DFT results

Ga4 Ir1 Pt3 Sr2 [C222, orthorhombic], substitutional Sn on the Ga site (site 3 of 3), 1 in 12 | HISS | density of states within about 0.4 eV of the Fermi level 0.350 states/eV per atom
Ba2Pt6GaP [R-3m] | r2SCAN meta-GGA | volume 21 Å³ per atom
Ir4 Ni3 Sn2 Te6 [P-3m1, trigonal], (10-10)-oriented surface | PET-MAD, on structures that it relaxed and DFT didn't (remark: on the Te side of (10−10)) | barrier to splitting gaseous H2 by a learned potential, which relaxed the structures 0.00 eV
Cu(111) in contact with Nb2O5(100) (B-type pentoxide structure) | r²SCAN+rVV10 with HSE06 band edges | electron barrier 0.36 eV
Ba1 O6 Pd1 Te1 [P312, trigonal], substitutional N on the O site, in equilibrium with the phases into which the crystal would decompose | r²SCAN with HSE06 band edges | formation energy with Fermi level in mid gap 4.18 eV
a-Al–O (40 at.% Al and 60 at.% O), substitutional Mn on the Al site, mean over sites | HSE06 hybrid DFT (remark: this method failed its lab check; a learned potential made the glass; often metastable; the carrier often lies away from the defect) | transition level above valence band (+2/+1) 0.03 eV | transition level below conduction band (+2/+1) 5.43 eV
In3 Mg1 Rh3 [R-3m, rhombohedral] | r2SCAN meta-GGA | formation energy -0.5 eV per atom
Ga1 Mg1 Sc1 Se2 Te2 [C2, monoclinic], on the lattice of MgGaAlSe2Te2 | DFT (PBEsol) | lowest optical phonon at the zone centre (negative if imaginary) 46.14 cm⁻¹ | mean electronic relative permittivity 8.358 | long-wavelength refractive index (mean over directions) 2.891